First-principles data

Calculations on GePTe3 in R-3 with rVV10 yield a volume of the conventional unit cell (hexagonal axes, Z = 6) of 926.7 Å³. With PBEsol, we obtain for Sn2Ge2Te7Se in P1 a cell volume of 399.3 Å³ and a number of atoms in the cell of 12. With HSE06, we obtain for RbNaPb2Bi2 in P3m1 a unit-cell volume of 231.2 Å³, a number of formula units Z of 1 and a volume per atom of 38.54 Å³. Calculations on SnPtSe4 in C2/m with PBE+D3(BJ) yield a unit cell volume (12 atoms) of 274.7 Å³. With r2SCAN+rVV10, we obtain for Ca3Cd2As2S2 in R-3m a volume of the conventional unit cell (hexagonal axes, 27 atoms) of 635.3 Å³ and a volume per atom of 23.53 Å³. Calculations on VMn2Hf in Fm-3m with BLYP (remark: doubtful) yield a cell volume (Z = 4) of 228.7 Å³ and a volume per atom of 14.29 Å³. With r2SCAN+U, we obtain for ScCrV2O6 in P1 a conventional cell volume (10 atoms) of 104.3 Å³ and a volume per atom of 10.43 Å³. With r2SCAN+rVV10, we obtain for LaGa2P3 in Cmc2_1 a unit cell volume of 574.6 Å³ and a number of atoms in the cell of 24. Calculations on Ir2Si3 in P6_3/mmc with r2SCAN yield a volume of the unit cell of 152.0 Å³ and a number of formula units Z of 2. With rSCAN, we obtain for Al3NiRu in P3m1 a volume of the unit cell (5 atoms) of 72.41 Å³. With r2SCAN, we obtain for ScHfGe4 in Amm2 a volume of the conventional unit cell of 216.8 Å³ and a number of atoms in the cell of 12. With HSE06, we obtain for xanthoconite (Ag3AsS3) a volume of the unit cell (56 atoms) of 1262 Å³ and a volume per atom of 22.54 Å³. With HISS, we obtain for La5Pb2O12 in C2/m a cell volume of 615.6 Å³ and a number of formula units Z of 2. Calculations on Mg3PdGa3Sn2 in P-62m with PBEsol yield a volume of the conventional unit cell of 180.0 Å³ and a number of formula units Z of 1. With PBEsol, we obtain for YGa2AlN4 in Pm a cell volume V (Z = 2) of 201.6 Å³. Calculations on BiF3 in P63/mmc with PET-OMat-S (machine-learned potential) yield a unit-cell volume of 106.1 Å³ and a number of atoms in the cell of 8. Calculations on AlSb with HSE06 yield a volume of the unit cell (Z = 4) of 234.8 Å³. Calculations on CuIn5Te8 in I-4m2 with r2SCAN+rVV10 yield a volume of the unit cell of 952.3 Å³, a number of formula units Z of 2 and a volume per atom of 34.01 Å³. Calculations on Al3GaSe2S2 in Pm with HSE06+D3 yield a unit cell volume (8 atoms) of 188.6 Å³. With r2SCAN+rVV10, we obtain for WO2Cl2 in Fmm2 a unit cell volume of 412.4 Å³, a number of atoms in the cell of 20 and a volume per atom of 20.62 Å³. With PET-OMat-S (machine-learned potential), we obtain for HfVGa in P4/nmm a cell volume (Z = 2) of 101.8 Å³ and a volume per atom of 16.97 Å³. With rVV10, we obtain for BiSBr in P3m1 a conventional cell volume of 90.96 Å³ and a number of atoms in the cell of 3. Calculations on Mg2Pd5Ag3Au2 in Cm with PBEsol yield a unit-cell volume (24 atoms) of 376.3 Å³. With r2SCAN, we obtain for U3AsN4 in R-3m a cell volume V (hexagonal axes, 24 atoms) of 369.6 Å³ and a volume per atom of 15.40 Å³.